DFT results

chromium aluminum carbide (0001)/cubic cadmium selenide (110) stack / r2SCAN+rVV10 / shortest nearest-neighbour distance across the interface 2.40 Å / interface dipole -0.30 eV
CaMgGe (Pnma), substitutional lanthanum impurity at the calcium site ($\mathrm{La_{Ca}}$), at the allowed chemical potentials that minimize its formation energy / r2SCAN with HSE06 band edges (remark: further charges may be stable) / energy of formation for net charge +1 with the electron chemical potential at the VBM 0.05 eV / energy of formation for net charge 0 with the electron chemical potential at the VBM 0.33 eV
emplectite BiCuS$_{2}$, mobile holes (h⁺) / r2SCAN with spin–orbit coupling (remark: The undoped crystal's own electrons and holes change the coefficient by 10 μV/K or more up to 10¹⁹ per cm³ at 600 K and up to 10²⁰ at 900 K, and the second set's often at heavier doping and lower temperature too. Those values, of which some even have their sign reversed, hang on the gap, and on giving electrons and holes the same relaxation time. r2SCAN usually makes a gap too narrow) / highest power factor normalised by the relaxation time at 300 K with a Seebeck coefficient of magnitude no less than 100 microvolts per K 9.9 ×10¹⁰ W/(m K² s)
In$_{3}$ZrF$_{7}$ (P1) / HSE06 / ε$_{∞}$ 3.90 / index of refraction (n) 1.97 / birefringence Δn 0.190 / reflectivity below the band gap 0.107 / electronic dipole polarizability 22.6 Å³ per formula unit
L12 Sc$_{3}$In / r²SCAN / bare Drude plasma energy 2.75 eV / position of the lowest plasmon resonance 12.86 eV / plasmonic figure of merit −ε′/ε″ at 633 nm 0.50 / total solar absorptance of an opaque surface 45 % / VLT (10 nm film) 39 % / ⟨ε$_{2}$^inter⟩ (800–2500 nm) 33
HfTaTeSSe$_{2}$ (C2/m), +1.6% equibiaxial strain in (010) / TM / density of electronic states g(E) within roughly 0.4 eV on either side of the Fermi level 0.400 states/eV per atom
Ga$_{2}$GeTe (I-42d) / r2SCAN+rVV10 / √⟨u_c²⟩ of Ga at 298 K 0.109 Å / rms vibrational amplitude of gallium in a direction perpendicular to c at 298 K 0.110 Å / √⟨u_c²⟩ of Ge at 298 K 0.099 Å / rms vibrational amplitude of germanium in a direction perpendicular to c at 298 K 0.102 Å / √⟨u_c²⟩ of Te at 298 K 0.098 Å / rms vibrational amplitude of tellurium in a direction perpendicular to c at 298 K 0.097 Å
Mn$_{2}$Ni$_{5}$Al (Fmmm) / r²SCAN / maximum spin moment within an atomic sphere 3.55 μ_B
Sr$_{2}$IrInN (P4/mmm) / r²SCAN / ħω_p 4.98 eV / root-mean-square Fermi velocity 6.06 ×10⁵ m/s / ρ·λ 13.1 ×10⁻¹⁶ Ω m² / minimum plasma energy ħω_p 4.67 eV / largest principal plasma frequency 5.56 eV / resistivity × MFP along the best axis 10.4 ×10⁻¹⁶ Ω m²
Fr$_{2}$NaMoCl$_{6}$ (Fm-3m) / r2SCAN+U+rVV10 / site-averaged Mo spin moment (incl. induced contributions) 3 μ_B
tetragonal CeMnAs2O8 (I-4m2) / r2SCAN+U / root-mean-square displacement of Ce along one axis at 0 K 0.031 Å / root-mean-square displacement of Mn along one axis at 0 K 0.049 Å / root-mean-square displacement of As along one axis at 0 K 0.036 Å / root-mean-square displacement of O along one axis at 0 K 0.063 Å
Y$_{6}$AsS$_{5}$ (C2/m) / r²SCAN / occupied S 3p band center relative to the Fermi level -5.54 eV
Ti$_{6}$Fe$_{5}$Zn (Immm) / r²SCAN / Ti 3d partial density of states at the Fermi level per eV per Ti atom 0.46 / Fe 3d partial density of states at the Fermi level per eV per Fe atom 0.60 / Zn 3d partial density of states at the Fermi level per eV per Zn atom 0.024
Mg$_{2}$Ag$_{7}$ZnSb$_{2}$ (Cmmm) / r²SCAN / bare Drude plasma energy 4.69 eV / lowest of the three principal unscreened plasma energies 4.48 eV / position of the lowest plasmon resonance 10.63 eV / plasmonic figure of merit −ε′/ε″ at 633 nm 0.44 / total solar absorptance of an opaque surface 37 % / VLT (10 nm film) 27 %
Sr$_{8}$PdIn$_{2}$ (C2/m) / r²SCAN / volume magnetization μ$_{0M}$ 0.018 T / electron spin polarisation at ε$_{F}$ 21 %
calcium aluminum silicon nitride (Cc), using the r²SCAN-relaxed structure / G0W0 and the Bethe-Salpeter equation, for the lowest exciton, which may be dark or indirect / theoretical optical band gap energy 5.18 eV; vs measured: CaAlSiN3 (Cmc21): optical gap = 5.3 eV (powder, absorption edge, approximate, diffuse reflection)